First-principles data

Q: What does r2SCAN give for a nanosheet of Sb2S3 (remark: doubtful: the cells may differ in a second way, such as a distortion that only some of them made, so their differences needn't come from the stated change)?
A: The electron affinity χ is 4.19 eV.